Computed values

LDA predicts that MgCd4Hg3S8 (P3m1, No. 156) (remark: doubtful: it includes the strain energy of another functional's geometry) has an E_form of -0.60 eV atom⁻¹.

r²SCAN predicts that LiLa2ScS5 (Cmc2_1, No. 36) has an E_form of -2.25 eV atom⁻¹.

r²SCAN predicts that Ag2PdPtS4 (Cmmm, No. 65) has an E_form of -0.30 eV atom⁻¹.

r2SCAN+rVV10 predicts that NaTl2InBr4 (P2/m, No. 10) has an E_form of -1.06 eV atom⁻¹.

r²SCAN gives Cs2KTmF6 (Fm-3m) an E_form of -3.64 eV atom⁻¹.

SG4 predicts that BaIn4As2 (C2/m, No. 12) (remark: doubtful: it includes the strain energy of another functional's geometry) has an E_form of -0.27 eV atom⁻¹.

Measurements on TiF4 (amorphous) find a formation enthalpy of -1649 kJ/mol, or -3.418 eV/atom. r2SCAN+rVV10 gives TiF4 (P2_1/c, No. 14) an E_form of -3.65 eV atom⁻¹.

r²SCAN predicts that CrNiRh6 (P4/mmm, No. 123) has an E_form of -0.07 eV atom⁻¹.